Compound	Space group	System	Theory	Remark	Result
NaInSnO<sub>4</sub>	I-4	on the lattice of NaInGeO4	SCAN0	-	computed smallest direct gap 4.453 eV
Ni<sub>3</sub>B	I-4	-	r2SCAN	-	reflectivity (450 nm) 50 %; reflectivity (550 nm) 58 %; reflectivity (633 nm) 63 %; reflectivity (650 nm) 64 %
AlN	-	diffusion of the Zn<sub>Al</sub>-V<sub>Al</sub> complex, charge state -4	r2SCAN	The guest and the vacancy have formal charges of one sign, so they may repel, and be kept together only by the definition	barrier to migration along the (0 0 1) plane 2.38 eV; energy of the highest-lying transition state in which the impurity atom moves 1.42 eV; upper limit on E<sub>mig</sub> for 3D diffusion 2.72 eV
SrAu<sub>4</sub>Ga<sub>4</sub>	P4<sub>2</sub>/nmc	-	r2SCAN	-	real part of the dielectric function at 633 nm -13; imaginary part of the relative permittivity at 633 nm 21
Na<sub>2</sub>CuMnF<sub>8</sub>	Cmmm	-	r²SCAN+U	-	V<sub>zz</sub> at the Na nucleus 0.80 ×10²¹ V/m²; Na quadrupolar asymmetry parameter η<sub>Q</sub> 0.62; magnitude of C<sub>Q</sub>(Na) 2.00 MHz; position of the highest-frequency peak in the sodium NQR spectrum 1.06 MHz; V<sub>zz</sub> at the Cu nucleus 16.5 ×10²¹ V/m²; Cu quadrupolar asymmetry parameter η<sub>Q</sub> 0.47
Au2CdGeS3Se	Cm	-	PBEsol+D3(BJ)	-	m<sub>e</sub>* 0.30 m_0
Mg<sub>2</sub>ZnMoN<sub>4</sub>	I-42m	-	r2SCAN	-	electron Fröhlich coupling constant 0.992; polaron binding energy E<sub>pol</sub> (electron) 78 meV; polaronic electron mass 0.69 m_0; Fröhlich α (holes) 1.35; hole-polaron binding energy E<sub>b</sub> 106 meV; hole effective mass including the polaron correction 1.5 m_0
Pd<sub>2</sub>CuGa<sub>6</sub>	P-3m1	-	r2SCAN	-	reflectivity (450 nm) 67 %; reflectivity (550 nm) 59 %; reflectivity (633 nm) 69 %; reflectivity (650 nm) 71 %
Y<sub>3</sub>ZnN	Pnma	-	r2SCAN	-	ρλ product along the least favorable axis 174 ×10⁻¹⁶ Ω m²
SrGa<sub>2</sub>O<sub>4</sub>	P2<sub>1</sub>	-	r2SCAN	-	vibrational frequency with the highest IR intensity 506 cm-1; absolute infrared intensity of the most intense band 428 km/mol; ΣI_IR 3784 km/mol; largest ω<sub>LO</sub> among the polar modes 801 cm-1
La<sub>3</sub>BeScS<sub>7</sub>	P6<sub>3</sub>	-	r²SCAN shifted to the HSE06 gap	-	computed absorption threshold measured from the band-gap energy 0.06 eV; direct absorption edge (α = 10 μm⁻¹) 3.50 eV; α<sub>dir</sub>(589 nm) 1.8 per μm; ideal PCE at 0.5 μm absorber thickness (direct transitions only) 19.2 %
RhNi2Cu2Al5	P4mm	+1% biaxial strain in the (001) plane, other dimensions held	HSE06	-	computed E<sub>gap</sub> 0.00 eV
La6FeSn2	P-62m	-	r2SCAN	-	density of states at the Fermi level 0.63 per eV per atom
Sr<sub>3</sub>Co(CN)<sub>3</sub>	P6<sub>3</sub>/m	-	Boltzmann equation in r²SCAN	-	wave-like tunneling fraction of the lattice thermal conductivity at 300 K calculated with r2SCAN 12.24 %; κ<sub>L</sub> anisotropy (max/min) at 300 K from the r²SCAN phonon BTE 1.80; smallest eigenvalue of the κ<sub>L</sub> tensor at 300 K (r2SCAN-BTE) 1.81 W/m-K; mode-averaged phonon linewidth normalized by frequency at 300 K with the r2SCAN meta-GGA 3.5 %; direction-averaged lattice contribution to the thermal conductivity at 300 K from Boltzmann transport theory at the r2SCAN level 2.30 W/m-K
Ba<sub>2</sub>AgZn<sub>2</sub>	C2/m	-	r2SCAN	-	avg. Bader charge (Ba) 1.11 e; avg. Bader charge (Ag) -0.88 e; avg. Bader charge (Zn) -0.67 e
FeVSe3	P1	-	r²SCAN+rVV10	-	mean Bader basin volume V<sub>Bader</sub> of Fe 12.7 Å³; mean Bader basin volume V<sub>Bader</sub> of V 10.5 Å³; mean Bader basin volume V<sub>Bader</sub> of Se 28.2 Å³
V<sub>2</sub>Mn<sub>3</sub>Al	P4/mmm	-	PET-OMat-S (machine-learned potential)	-	stiffness matrix element C44 85.29 GPa; Poisson's ratio (Voigt–Reuss–Hill average) 0.227; longitudinal sound velocity v<sub>l</sub> (polycrystalline) 6.425 km s⁻¹; transverse elastic wave velocity in the polycrystal 3.818 km s⁻¹; θ<sub>D</sub>^el 546.7 K
baddeleyite (ZrO<sub>2</sub>)	-	Ga-for-Zr substitution adjacent to an Y-for-Zr substitution	HSE06	the host may rearrange around Ga_Zr–Y_Zr(0)	total magnetisation (charge state 0) 0 μB
BiCu<sub>3</sub>S<sub>3</sub>	P2<sub>1</sub>2<sub>1</sub>2<sub>1</sub>	Cr-for-Cu substitution, site 4a at 0.06 0.17 0.6, in the growth that favours it most	r²SCAN with HSE06 band edges	-	formation energy ΔE<sub>f</sub> with the Fermi level at the center of the bandgap 1.67 eV
Cr<sub>4</sub>Al<sub>11</sub>	P-1	+2.4% uniaxial strain along [100]	TM	-	density of electronic states g(E) within roughly 0.4 eV on either side of the Fermi level 0.458 states/eV per atom; spin polarisation near the Fermi level -36.59 %; maximum site-projected spin moment 1.761 μB
non-crystalline Bi<sub>0.34</sub>Ti<sub>0.07</sub>Te<sub>0.59</sub>O<sub>x</sub>	-	-	r²SCAN+rVV10	a learned potential made the glass; this method failed its lab check; its conductivities tend to be low	κ<sub>AF</sub>(300 K) 0.489 W/m-K; coefficient of thermal diffusivity at 300 K 0.239 mm²/s
ordered Ga<sub>0.25</sub>Al<sub>1.75</sub>O<sub>3</sub>	R-3	H in an interstitial position	HSE06	further charges may be stable	ε(−1/+1) − E<sub>v</sub> 5.16 eV; E<sub>c</sub> − ε(−1/+1) 2.29 eV
film of MoSe<sub>2</sub>(0001) [P6<sub>3</sub>/mmc] on Bi<sub>2</sub>Al<sub>4</sub>O<sub>9</sub>(100) [Pbam]	-	-	r²SCAN+rVV10 with HSE06 band edges	-	barrier height for holes going from the film to the substrate 0.385 eV; barrier height for electrons going from the substrate to the film -2.07 eV
Mg<sub>5</sub>Rh<sub>4</sub>Bi	P4/mmm	-	r2SCAN	-	Im ε<sub>inter</sub> at ħω = 0.5 eV 83; Im ε<sub>inter</sub> at ħω = 0.75 eV 37; Im ε<sub>inter</sub> at ħω = 1 eV 24; Im ε<sub>inter</sub> at ħω = 1.25 eV 18; Im ε<sub>inter</sub> at ħω = 1.5 eV 18; Im ε<sub>inter</sub> at ħω = 2 eV 13